First-principles data

Sr₂Cu₂ZnO₂Se₂ (No. 139)
functional: DFT (r2SCAN)
electronic dielectric constant: 6.51
vibrational part of the static dielectric constant: 10.7
refractive index: 2.55
birefringence: 0.058
sub-bandgap reflectance: 0.191
high-frequency polarizability α_∞: 23.4 Å³ per formula unit

MnFe₂Sb₂(PO₄)₆ (No. 148)
functional: r²SCAN+U and HSE06
electronic dielectric constant: 2.96
vibrational part of the static dielectric constant: 5.38
refractive index: 1.72
birefringence: 0.007
sub-bandgap reflectance: 0.070
high-frequency polarizability α_∞: 41.5 Å³ per formula unit

VRu3 (Pm-3m)
functional: DFT (r2SCAN)
density ρ: 10.93 g/cm^3
decomposition energy (negative if stable): 104 meV/atom
cohesion energy: 5.98 eV atom⁻¹
D(E_F): 1.08 per eV per atom

cubic strontium oxide (100)/X₁-La₂SiO₅(100)
functional: r²SCAN+rVV10 with HSE06 band edges
valence band offset ΔE_v (positive if lower in La₂SiO₅): 1.20 eV
conduction band offset ΔE_c (positive if lower in La₂SiO₅): -0.27 eV

EuPtIn (No. 62)
functional: DFT (r2SCAN)
absolute value of the spin moment μ_S at the Eu site (SOC included): 6.70 μB

Cd₂Zn₃O₅ (No. 8), +1.2% uniaxial strain along [100]
functional: PET-MAD-S 1.6 (machine-learned potential)
lowest optical phonon frequency at Γ (imaginary shown as negative): 59.23 cm^-1

Bi3GaSe6 (Cmc21)
functional: r²SCAN+rVV10
average QTAIM atomic volume of Bi: 24.0 Å^3
average QTAIM atomic volume of Ga: 15.1 Å^3
average QTAIM atomic volume of Se: 31.7 Å^3

SiAs₂Te₄ (No. 166), electrons in the conduction band
functional: HSE06 + SOC
Seebeck coefficient at 300 K and a carrier concentration of 1e+19 cm⁻³: -192 μV/K
Seebeck coefficient at 300 K and a carrier concentration of 1e+20 cm⁻³: -89 μV/K
Seebeck coefficient at 300 K and a carrier concentration of 1e+21 cm⁻³: -55 μV/K

TlBiS2 (R-3m)
functional: hybrid DFT (HSE06)
enthalpy of formation: -0.42 eV atom⁻¹

Cu₅AuGa₂ (No. 139)
functional: DFT (r2SCAN)
volume per atom: 13.1 Å3/atom

CaMn₄S₈ (No. 166)
functional: DFT (r2SCAN)
V_zz(Ca): 0.71 ×10²¹ V/m²
EFG asymmetry parameter η at the Ca site: 0.00
unsigned quadrupole coupling constant (QCC) of Ca: 0.702 MHz
highest Ca NQR frequency: 0.150 MHz

KNaLiAs (No. 11)
functional: DFT (r2SCAN)
enthalpy of formation: -0.60 eV atom⁻¹

KAgSe₂ (No. 15)
functional: r²SCAN+rVV10
effective electron mass in the b direction: 0.34 m0
effective mass m_n* for electrons 5° away from the a axis: 0.58 m0
electron effective mass at 5° from the normal to the ab plane: 1.6 m0

a-ZrO₂-La₂O₃-TiO₂-SiO₂ (molar ratio 58.6:14.9:13.8:12.6)
functional: r²SCAN+rVV10
remark: a learned potential made the glass
Cahill-Pohl minimum thermal conductivity at 300 K: 0.93 W/m·K
Cahill minimum lattice thermal conductivity κ_min at high temperature: 1.1 W/m·K
v_L: 5.32 km/s
shear wave velocity: 2.71 km/s

LaMgCu₂Zn₂ (No. 164)
functional: DFT (r2SCAN)
spectral position of the reflectivity minimum: 480 nm
minimum reflectance of the dip: 51 %

ullmannite-type BiIrTe
functional: DFT (r2SCAN)
compression modulus: 120 GPa

Ti₂Pt₂SnSi (No. 6), tin vacancy, site 1b at 0.37 0.5 0.62
functional: r²SCAN with HSE06 band edges
remark: further charges may be stable
trap level E_t − E_v (-/2-): 0.94 eV
trap depth E_c − E_t (-/2-): 0.49 eV

Co₁₆Ru₄₇Cd (No. 8)
functional: DFT (r2SCAN)
largest atomic magnetic moment: 1.40 μB
magnetization: 0.00 T
magnitude of the spin polarisation of the Fermi-level density of states: 0.00 %

LaIn₂Sn₂ (No. 63)
functional: DFT (r2SCAN)
enthalpy of formation: -0.40 eV atom⁻¹

TiRhGa5 (P4/mmm)
functional: DFT (r2SCAN)
compression modulus: 119 GPa

CrZr8Ge7O32 (I-4)
functional: hybrid DFT (HSE06)
density ρ: 6.00 g/cm^3
decomposition energy (negative if stable): 13 meV/atom

PdSbO₄ (No. 65)
functional: DFT (r2SCAN)
net spin moment: 0.00 μ_B/atom

Zr6O11 (Pmm2)
functional: DFT (r2SCAN)
formation energy relative to the convex hull: 82 meV/atom
cohesion energy: 7.41 eV atom⁻¹
density ρ: 5.95 g/cm^3

ZrP₂O₆F₂ (No. 164), electrons in the conduction band
functional: r²SCAN + SOC
Seebeck coefficient at 300 K and a carrier concentration of 1e+18 cm⁻³: -573 μV/K
Seebeck coefficient at 300 K and a carrier concentration of 1e+19 cm⁻³: -376 μV/K
Seebeck coefficient at 300 K and a carrier concentration of 1e+20 cm⁻³: -189 μV/K
Seebeck coefficient at 300 K and a carrier concentration of 1e+21 cm⁻³: -40 μV/K

Zr₃Co₄Ga₂ (No. 12)
functional: DFT (r2SCAN)
second-order elastic constant C44: 67.0 GPa
second-order elastic constant C55: 41.1 GPa
second-order elastic constant C66: 42.5 GPa
second-order elastic constant C15: -15.2 GPa
second-order elastic constant C25: 7.1 GPa
second-order elastic constant C35: 10.4 GPa

La₄MgAl₂SiO₁₂ (No. 148)
functional: DFT (r2SCAN)
electronic dielectric constant: 4.39
lowest Γ-point optical vibrational wavenumber: 38 cm^-1
highest Γ-point phonon frequency including LO–TO splitting: 772 cm^-1
average frequency ω_avg of the polar lattice vibrations: 178 cm^-1

Fm-3m LiI(100) on F-43m ThNiSn(100)
functional: r²SCAN+rVV10
work of separation W_sep: 0.505 J/m²
minimum distance across the interface d_min: 2.60 Å
interfacial dipole: -0.449 eV

TaNiH3 (Cmcm)
functional: DFT (r2SCAN)
volume per atom: 7.1 Å3/atom

CaLaPtCu (Amm2), (100) surface, ending in half a plane of CaPt over LaCu
functional: DFT (r2SCAN)
WF: 2.78 eV

CuScTiS4 (Imma), electrons
functional: HSE06 + SOC
largest ratio of power factor to scattering time at 300 K: 4.8 ×10¹⁰ W/(m K² s)
largest ratio of power factor to scattering time at 600 K: 17 ×10¹⁰ W/(m K² s)
largest ratio of power factor to scattering time at 900 K: 32 ×10¹⁰ W/(m K² s)

W₃Ta (No. 123)
functional: DFT (PBEsol)
compression modulus: 297 GPa

Sn₂SSe (No. 166)
functional: DFT (r2SCAN)
density ρ: 5.598 g/cm^3
average nearest-neighbor distance ⟨d_NN⟩: 2.937 Å
cell length a: 4.184 Å
c lattice constant: 20.45 Å
mean distance d_avg of the 6 nearest atoms from the Sn site: 2.957 Å